compound & space group & functional & heat capacity at constant pressure at 300 K by r2SCAN [J/(mol K)] \\
\hline
MnP-type palladium monosilicide (PdSi) & #62 & r²SCAN, quasi-harmonic to first order, at constant pressure, with the electrons' part, if any & 46.6 \\